First-principles data

We ran GGA-PBEsol on LaSb (P4/mmm) and found that its relative energy vs. the Pm3̄m polymorph is -61.12 meV atom⁻¹.